Task: estimate the rev-vdW-DF2 result for Bi1 Li1 O2 [P4mm].
Answer: cell volume V (4 atoms) 56.47 Å³

Task: estimate the PET-OMat-S (machine-learned potential) result for Ta2 Ti1 W5 [I4/mmm].
Answer: cell volume V (Z = 2) 265.2 Å³

Task: estimate the r2SCAN+rVV10 result for Ba1 O2 Zn1 [P3221].
Answer: cell volume V 199.0 Å³ and number of formula units Z 3

Q: What does DFT (r2SCAN) give for Bi3 Mn1 S6 [P21/m]?
A: The cell volume V is 494.6 Å³ and the number of atoms in the cell is 20.

Task: estimate the PET-OMat-S (machine-learned potential) result for Ge1 Sn1 [Pmma].
Answer: cell volume V 120.4 Å³ and number of formula units Z 2

Q: What does DFT-PBEsol give for Al1 Co1 Nb1 Pt1 [Pmmm]?
A: The cell volume V (4 atoms) is 56.41 Å³.

Task: estimate the DFT (r2SCAN) result for Ag2 Ba1 K1 O4 [P4/mmm].
Answer: cell volume V (8 atoms) 128.3 Å³

Task: estimate the MACE-MPA-0 (machine-learned potential) result for As2 Ir1 Mn1 Sr1 [F222].
Answer: cell volume V 408.1 Å³ and number of atoms in the cell 20

Q: What does DFT-PBEsol give for C14 CaMg2?
A: The cell volume V (Z = 4) is 331.4 Å³ and the volume per atom is 27.62 Å³.

Task: estimate the DFT (r2SCAN) result for SrTeO4 [P2/c].
Answer: cell volume V 175.3 Å³ and number of formula units Z 2

Q: What does r2SCAN+U give for O7 P2 V1 [P-1]?
A: The cell volume V is 251.2 Å³ and the number of formula units Z is 2.

Q: What does DFT (r2SCAN) give for YTaFe [P4/nmm]?
A: The cell volume V is 121.2 Å³, the number of formula units Z is 2 and the volume per atom is 20.20 Å³.